Calculated properties

Formula  Space group  Method  Net moment [μB per atom]
Ag4Cs3C16F7  Pm  r2SCAN+rVV10  0.0